Simulation summary

Calculations on LiTa₄Se₈ (P6₃/mmc) with r2SCAN+rVV10 yield a unit cell volume (Z = 2) of 550.9 Å³. Calculations on GeSi4C5 (I-4) with GFN1-xTB (tight binding) yield a unit cell volume (20 atoms) of 229.2 Å³ and a volume per atom of 11.46 Å³. Calculations on LiMgTiNbO₆ (R3) with r2SCANh yield a unit-cell volume (hexagonal axes, 30 atoms) of 317.1 Å³ and a volume per atom of 10.57 Å³. Calculations on body-centered tetragonal indium with DFT-r2SCAN yield a volume of the conventional unit cell of 52.63 Å³ and a number of atoms in the cell of 2. Calculations on MAX-phase Mo₂GaC with DFT-PBEsol yield a conventional cell volume of 104.3 Å³ and a number of formula units Z of 2. Calculations on Zn₂Cl₃Br (Pmm2) with r2SCAN+D3(BJ) yield a unit cell volume (6 atoms) of 149.3 Å³. Calculations on Ba₃Sr₃Ca (P6₃/m) with DFT-r2SCAN yield a cell volume V of 816.6 Å³ and a number of formula units Z of 2. With PET-OMat-S (machine-learned potential), we obtain for Cd₃Ag₅Zn₈ (Pm3̄m) a cell volume of 270.3 Å³ and a number of formula units Z of 1.